| Compound | Space group | System | Functional | Result |
|---|---|---|---|---|
| TiCu2Al | P6_3/mmc | biaxially strained by +0.75% in the (0001) plane | DFT (r2SCAN) | a-axis length 4.139 Å; c 7.567 Å; mass per unit volume 5.974 g/cm3; mean nearest-neighbour distance 2.483 Å; distance from aluminum to the closest atom in its first coordination shell 2.482 Å; maximum first-shell Al–neighbour separation r_max 2.482 Å |
| LaAu | Cmcm | - | DFT (r2SCAN) | phonon free energy at 50 K 13 meV atom⁻¹; phonon free energy at 100 K 3 meV atom⁻¹; phonon free energy at 200 K -32 meV atom⁻¹; phonon free energy at 298 K -79 meV atom⁻¹; phonon free energy at 600 K -268 meV atom⁻¹; phonon free energy at 1000 K -579 meV atom⁻¹ |